Calculated properties

Formula  Symmetry  Functional  Result
K4AmNb5O15  C2/m  r2SCAN meta-GGA  worst-axis resistivity scaling figure of merit ρ$_{0}$ × λ 40.4 ×10⁻¹⁶ Ω m²; transport spin polarization -48 %
Ba3Pd3Ga8  Immm  r2SCAN meta-GGA  worst-axis resistivity scaling figure of merit ρ$_{0}$ × λ 46.3 ×10⁻¹⁶ Ω m²
Mg$_{2}$MnPd$_{8}$  C2/m, No. 12  r2SCAN meta-GGA  worst-axis resistivity scaling figure of merit ρ$_{0}$ × λ 25.1 ×10⁻¹⁶ Ω m²
ScMg3Ag  C2/m  r2SCAN meta-GGA  worst-axis resistivity scaling figure of merit ρ$_{0}$ × λ 20.7 ×10⁻¹⁶ Ω m²
BaSr2Pt2  P4/mbm  r2SCAN meta-GGA  worst-axis resistivity scaling figure of merit ρ$_{0}$ × λ 70.7 ×10⁻¹⁶ Ω m²
Ag6Au5Zn  C2/m  r2SCAN meta-GGA  worst-axis resistivity scaling figure of merit ρ$_{0}$ × λ 12.0 ×10⁻¹⁶ Ω m²
La2CuZn2  C2/m  r2SCAN meta-GGA  worst-axis resistivity scaling figure of merit ρ$_{0}$ × λ 26.1 ×10⁻¹⁶ Ω m²
Sr$_{5}$CaAg$_{2}$  Immm, No. 71  r2SCAN meta-GGA  worst-axis resistivity scaling figure of merit ρ$_{0}$ × λ 31.8 ×10⁻¹⁶ Ω m²